{"formula": "CdTa2O6", "sg": "#12", "xc": "PBEsol", "volume of the conventional unit cell [Å³]": 240.0, "number of atoms in the cell": 18}
{"formula": "KCu2O2", "sg": "Cmcm", "xc": "HSE06", "volume of the conventional unit cell [Å³]": 290.6, "number of formula units Z": 4}